{"compound": "orthorhombic Tm₆Ni₂Sn", "space_group": "Immm", "system": "wavelength: 633, thickness: 10", "method": "PBEsol, for the best-conducting or the mean polarisation", "remark": "above a zero of ε1 at 1.43 eV that is too damped to count", "Epl of the lowest plasmon mode (best-conducting or average polarization) [eV]": 13.86}
{"compound": "Ti5Ru", "space_group": "C2/m", "method": "r²SCAN, for the best-conducting or the mean polarisation", "remark": "above a zero of ε1 at 1.20 eV that is too damped to count", "Epl of the lowest plasmon mode (best-conducting or average polarization) [eV]": 9.48}
{"compound": "tetragonal HfSiS", "space_group": "P4/nmm", "method": "r²SCAN, for the best-conducting or the mean polarisation", "remark": "above a zero of ε1 at 1.19 eV that is too damped to count", "Epl of the lowest plasmon mode (best-conducting or average polarization) [eV]": 20.40}